Compound, Symmetry, System, Functional, Result
CaIr2P2, P3221, -, DFT (r2SCAN), energy of formation -1.03 eV/atom
3R delafossite YCuO2, -, "Ba atom occupying an Y lattice site (Ba(Y)), 1 in 7", DFT (PBEsol), net spin moment of the cell 0.959 μB; largest spin moment on one atom 0.092 μB
Ti2N2S, I4/mmm, on the lattice of Hf2N2S, SG4, lowest optical phonon at the zone centre (negative if imaginary) -155.7 cm⁻¹
Sc2ZrCu, P4/mmm, -, DFT (r2SCAN), computed band gap 0.00 eV